First-principles data

With r2SCAN, we obtain for La3MgO (space group Pmmm) a K_0 of 44 GPa.